## Ti3Co4Zn in C2/m, #12
MACE-MPA-0 (machine-learned potential) results
unit cell volume: 204.1 Å³
number of atoms in the cell: 16

## YGaN2 in I41/amd
DFT (PBE) results
unit cell volume: 203.1 Å³
number of atoms in the cell: 16